Simulation summary

Task: estimate the GAM result for magnesium bromide (Fm-3m, no. 225).
Answer: volume of the unit cell (12 atoms) 334.7 Å³

Task: estimate the DFT-HSE06 result for As3 K1 Zn4 (P4/mmm, no. 123).
Answer: conventional cell volume 178.1 Å³ and number of formula units Z 1

Task: estimate the r2SCAN+rVV10 result for AlPO4 (P-1).
Answer: unit-cell volume (Z = 2) 165.8 Å³

Q: What does BLYP give for orthorhombic europium(III) fluoride?
A: The unit cell volume (16 atoms) is 231.0 Å³.

Q: What does r2SCAN+U+rVV10 give for iron oxyfluoride (Pmmn, no. 59)?
A: The conventional cell volume (6 atoms) is 65.94 Å³.

Q: What does DFT-r2SCAN give for InGa3SbAs3 (Pm)?
A: The cell volume V (8 atoms) is 204.8 Å³.

Q: What does DFT-r2SCAN give for Mn2 Mo1 O6 (P-31m, no. 162)?
A: The unit-cell volume (Z = 1) is 88.67 Å³ and the volume per atom is 9.852 Å³.

Task: estimate the GFN1-xTB (tight binding) result for Ge1 Si2 (P3m1, no. 156).
Answer: cell volume (Z = 4) 273.0 Å³ and volume per atom 22.75 Å³

Q: What does DFT (LDA) give for stannite Cu2ZnSiTe4 (I-42m)?
A: The cell volume (Z = 2) is 401.1 Å³.

Task: estimate the DFT-PBEsol result for gallium phosphide (I4mm, no. 107).
Answer: volume of the unit cell (4 atoms) 70.61 Å³

Q: What does SevenNet-0 (machine-learned potential) give for In2Ga5N5Sb2 (R3m)?
A: The cell volume V (hexagonal axes, 42 atoms) is 708.0 Å³.

Task: estimate the DFT-r2SCAN result for YMn2Ga4 (I4/mmm).
Answer: unit cell volume (Z = 2) 232.7 Å³

Task: estimate the r2SCAN+rVV10 result for Ag4 Bi2 Mg1 (C2/c, no. 15).
Answer: unit cell volume (Z = 16) 2498 Å³ and volume per atom 22.30 Å³

Q: What does r2SCAN+U give for Mg11 O16 V5 (Pm, no. 6)?
A: The cell volume is 305.3 Å³ and the number of formula units Z is 1.

Q: What does DFT-r2SCAN give for As4Se5 (P21)?
A: The unit cell volume (Z = 2) is 562.5 Å³.

Task: estimate the PET-OMAD-S (machine-learned potential) result for Cd4Rh2HgSi (R3m).
Answer: unit cell volume (hexagonal axes) 460.0 Å³, number of formula units Z 3 and volume per atom 19.17 Å³

Task: estimate the DFT-r2SCAN result for Al3C2 (C2/m).
Answer: unit-cell volume (40 atoms) 490.8 Å³ and volume per atom 12.27 Å³

Q: What does r2SCAN+rVV10 give for As1 Cl6 Fr2 Rb1 (Fm-3m, no. 225)?
A: The volume of the conventional unit cell is 1354 Å³ and the number of atoms in the cell is 40.

Task: estimate the MACE-MPA-0 (machine-learned potential) result for bcc thallium.
Answer: unit cell volume 63.37 Å³ and number of atoms in the cell 2

Task: estimate the DFT-PBEsol result for S2 Se1 Zn3 (Cmc2<sub>1</sub>, no. 36).
Answer: unit cell volume 485.3 Å³, number of atoms in the cell 24 and volume per atom 20.22 Å³

Q: What does DFT-r2SCAN give for PrMn2As3O12 (P3)?
A: The volume of the conventional unit cell (Z = 2) is 405.0 Å³.

Q: What does HISS give for B3 C1 Pd8 (P422, no. 89)?
A: The unit cell volume (12 atoms) is 139.0 Å³.

Task: estimate the Stillinger-Weber (force field) result for Cd4 S3 Se1 (P3m1, no. 156).
Answer: cell volume 204.2 Å³ and number of formula units Z 1

Q: What does BLYP give for Ni2 Sc3 Zn1 (P4/mmm, no. 123)?
A: The unit cell volume is 102.6 Å³, the number of atoms in the cell is 6 and the volume per atom is 17.09 Å³.